First-principles data

formula & space group & theory & result \\
\hline
Rb$_4$PaU$_3$Te$_8$ (rubidium protactinium uranium telluride) & R$\bar{3}$m & r2SCAN+rVV10 & volume of the unit cell (hexagonal axes) 1831 Å³; number of atoms in the cell 48 \\
NaCdBSe$_3$ & P$\bar{1}$ & r2SCANh & unit cell volume 297.4 Å³; number of formula units Z 2 \\